Simulation summary

At the r2SCAN level, the (001) surface of Mn2Co3Al [Cmmm] shows a surface energy σ of 2.33 J/m².
At the r²SCAN with hybrid band edges level, the a-Ti0.9Al0.1O1.19N0.51/GaN interface (remark: a learned potential made the glass) shows a valence band discontinuity (barrier for holes from GaN into Ti0.9Al0.1O1.19N0.51) of -0.18 eV.
At the r2SCAN level, BaSrMgTeO6 [F-43m, #216] (at T = 300 K) shows a cubic-to-harmonic force ratio in percent at classical thermal displacements of 13, a Γ_4ph as a percentage of Γ_total for heat-carrying phonons of 41 and a coherence contribution to lattice thermal conductivity in percent of 14.
At the r²SCAN+rVV10 with HSE06 band edges level, the cubic Cu3TaTe4(110)/tetragonal K2PtCl4(201) interface shows a ΔEv (Cu3TaTe4 relative to K2PtCl4) of 2.10 eV and a ΔEc (Cu3TaTe4 relative to K2PtCl4) of 0.67 eV.
According to r²SCAN+U, CoFe(PO4)2 [P1, #1] has a volume of 11.8 Å³ per atom.
According to HSE06, the Cd_{Zn} defect (site 3 of 5) in Ba2AgZn7 intermetallic [P-4m2, #115] (substitution level 1/28) has a ΔE_sub of -0.10 eV.
At the r2SCAN level, scandium titanium vanadium nitride (ScTiVN3) [P3m1, #156] shows a modulus of rigidity (G) of 186 GPa and an E of 446 GPa.
According to HSE06 + SOC, GeSi2As3 [C2/m] has an intrinsic Seebeck coefficient along the direction of highest electrical conductivity at 900 K of 142 μV K⁻¹, a 600 K undoped thermopower along the axis of second-highest σ of -298 μV K⁻¹, a 900 K undoped thermopower along the axis of second-highest σ of -210 μV K⁻¹, a S (undoped, third-best conducting axis, 600 K) of -377 μV K⁻¹ and a S (undoped, third-best conducting axis, 900 K) of -447 μV K⁻¹.
According to r²SCAN+rVV10 with HSE06 band edges, the As_{In} defect in ordered InAs0.5P0.5 [I-42d, #122] has a (2+/+) CTL above the VBM of 0.33 eV, a (2+/+) CTL below the CBM of 0.58 eV, a (+/0) CTL above the VBM of 0.68 eV and a (+/0) CTL below the CBM of 0.22 eV.
At the r2SCAN level, Co2MoAl intermetallic [P4/mmm, #123] shows a largest sphere-integrated spin magnetic moment of 1.21 Bohr magnetons.
At the r2SCAN level, V6ZnAl intermetallic [Amm2, #38] shows a bulk modulus K of 136 GPa.
At the r2SCAN level, Ba2Cu2P2Te2O13 [C2/c] (at 300 K) shows a frequency ω at which the normalized cumulative κL reaches 50% of 40 cm⁻¹ and a frequency ω at which the normalized cumulative κL reaches 90% of 179 cm⁻¹.